## AlSr5 (C2/m, no. 12)
r2SCAN results
magnetic moment per atom: 0.00 Bohr magnetons per atom

## ZnTi2HfN (P4/mmm, no. 123)
r2SCAN results
magnetic moment per atom: 0.18 Bohr magnetons per atom

## AlCo4Fe (C2/m, no. 12)
r2SCAN results
magnetic moment per atom: 1.61 Bohr magnetons per atom

## RhZnO3 (C2/m, no. 12)
r2SCAN results
magnetic moment per atom: 0.20 Bohr magnetons per atom

## V2FeO4 (Fd-3m, no. 227)
LDA results
magnetic moment per atom: 0.24 Bohr magnetons per atom
experimental value: saturation moment per atom = 0.151 μB (spinel, 4 K)

## MgB4 (Pnma)
SCAN results
magnetic moment per atom: 0.00 Bohr magnetons per atom

## SrZnPdF6 (P312)
r2SCAN results
magnetic moment per atom: 0.22 Bohr magnetons per atom

## Fr3PoF8 (I-42m, no. 121)
r2SCAN results
magnetic moment per atom: 0.08 Bohr magnetons per atom

## MoULaO6 (P-31c, no. 163)
r2SCAN+U results
magnetic moment per atom: 0.00 Bohr magnetons per atom

## Mn7Zr4Ge6 (Im-3m, no. 229)
r2SCAN results
magnetic moment per atom: 0.80 Bohr magnetons per atom

## Li3Ta4S8 (P-3m1)
r2SCAN+rVV10 results
magnetic moment per atom: 0.00 Bohr magnetons per atom

## ordered MoTe0.5Se1.5 (P3m1, no. 156)
vdW-DF-cx results
magnetic moment per atom: 0.00 Bohr magnetons per atom